Simulation summary

Formula	Method	Remark	Electronic permittivity of the film along the normal
FeCo(110) [Pm-3m] with a SrHfO3(001) [Pnma] overlayer	r2SCAN+rVV10	this method missed its lab check	4.13
RuAl(100) [Pm-3m] with a SiC2N4(100) [Pn-3m] (distorted by relaxation) overlayer	r2SCAN+rVV10	this method missed its lab check	2.38
I-42m Zr3GeO8(101) on Fm-3m Al(111), which rearranged	r2SCAN+rVV10	this method missed its lab check	4.86
Cu(100) [Fm-3m] with an Al2O3(100) [C2/m] overlayer	r2SCAN+rVV10	this method missed its lab check	3.02
FeCo(110) [Pm-3m] with a HfO2(110) [Pca21] overlayer	r2SCAN+rVV10	this method missed its lab check	4.78